BaMg2(AsO4)2 [R-3] by r2SCAN → elastic constant (C15) -5.9 GPa
La6ZnAl3 [P21/m] by r2SCAN → elastic constant (C46) 13.0 GPa
C4H9B5La2O15 [Cc] by r2SCAN+rVV10 → elastic constant (C11) 70.9 GPa, elastic constant (C12) 31.8 GPa, elastic constant (C13) 30.7 GPa, elastic constant (C22) 73.4 GPa, elastic constant (C23) 29.4 GPa, elastic constant (C33) 151 GPa
Ba7Al(BO3)6 [R-3] by r2SCAN → elastic constant (C15) -0.5 GPa